Calculated properties

compound; space group; theory; remark; result
AlSiSe3; P-31m; Boltzmann equation in the hybrid HSE06+D3; relaxed again to a c axis 7% shorter than its try's; "lattice thermal conductivity anisotropy ratio κ_max/κ_min at 300 K (BTE, HSE06) 5.41; coherence (tunnelling) conductivity normalised to total κL at 300 K (HSE06 + BTE) 2.33 %; avg. phonon linewidth/frequency (300 K, BTE, HSE06) 1.42 %; smallest principal value of the HSE06 BTE lattice thermal conductivity tensor at 300 K 2.48 W m⁻¹ K⁻¹; mean phonon thermal conductivity at 300 K from Boltzmann transport with the HSE06 hybrid functional 9.78 W m⁻¹ K⁻¹; isotropically averaged κph for 20 nm grains at 300 K at the HSE06 level 3.02 W m⁻¹ K⁻¹"
BaRh2Si9; C2/c; Boltzmann equation in the hybrid HSE06; k-mesh untested; "lattice thermal conductivity anisotropy ratio κ_max/κ_min at 300 K (BTE, HSE06) 1.85; smallest principal value of the HSE06 BTE lattice thermal conductivity tensor at 300 K 4.03 W m⁻¹ K⁻¹; orientation-averaged phonon thermal conductivity at 300 K calculated with the HSE06 hybrid functional 6.03 W m⁻¹ K⁻¹"